{"compound": "TaTiN", "space_group": "P4/nmm", "method": "GGA-PBEsol", "cell volume (Z = 2) [Å³]": 74.02}